{"compound": "Cs2RbPaSe4", "space_group": "P2/m", "method": "r2SCAN+rVV10", "elastic shear modulus [GPa]": 14.2, "Young's modulus (Y) [GPa]": 36.2, "Poisson's coefficient ν": 0.27, "density ρ [g cm⁻³]": 5.05, "incompressibility K [GPa]": 26.1, "Ranganathan–Ostoja-Starzewski anisotropy index": 0.74}
{"compound": "Li2PbUO6", "space_group": "R3", "method": "DFT (r2SCAN)", "average electron effective mass [m0]": 1.50}
{"compound": "NiV2S4", "space_group": "C2/m", "method": "DFT (r2SCAN)", "elastic constant C46 [GPa]": 2.1}
{"compound": "MgCdZn2S4", "space_group": "P-42m", "method": "r2SCAN+D3(BJ)", "εs": 8.0}
{"compound": "HfNb2Zn6", "space_group": "R-3m", "method": "DFT (r2SCAN)", "electric field gradient (EFG) Vzz at hafnium nuclei [×10²¹ V/m²]": -40.8, "asymmetry parameter of the electric field gradient at Hf": 0.00, "Hf quadrupolar coupling magnitude [MHz]": 3327, "highest Hf NQR frequency [MHz]": 713, "electric field gradient (EFG) Vzz at niobium nuclei [×10²¹ V/m²]": -18.8, "asymmetry parameter of the electric field gradient at Nb": 0.00}
{"compound": "AgCuAl2Te4", "space_group": "I-42m", "system": "electrons", "method": "HSE06+SOC", "thermopower S with 1e+18 carriers/cm³ at 600 K [μV K⁻¹]": -446, "thermopower S with 1e+19 carriers/cm³ at 600 K [μV K⁻¹]": -266, "thermopower S with 1e+20 carriers/cm³ at 600 K [μV K⁻¹]": -127}
{"compound": "wurtzite GaP", "space_group": "P63mc", "system": "(21-30) surface, ending in GaP over GaP, from the bulk band edges", "method": "DFT (r2SCAN)", "surface electron affinity [eV]": 3.61, "measured": "GaP (cubic, F-43m): surface electron affinity 4 eV"}
{"compound": "ScCo2P2", "space_group": "I4/mmm", "method": "DFT (r2SCAN)", "product of resistivity and electron mean free path along the least favourable axis [×10⁻¹⁶ Ω m²]": 21.5}